Simulation summary

HSEsol run on CsNaF2 (P4/mmm) finished: calculated lowest direct band-gap energy E_dir = 5.984 eV
rSCAN run on Y3CCl5 (P-62m) finished: calculated lowest direct band-gap energy E_dir = 1.324 eV
HSE06@PBE run on rock-salt CaTe (Fm-3m), -1% biaxial strain in the (001) plane finished: calculated lowest direct band-gap energy E_dir = 3.498 eV
r2SCAN run on ScAlB2N4 (P3m1), on the lattice of GaAlB2N4 finished: calculated lowest direct band-gap energy E_dir = 2.264 eV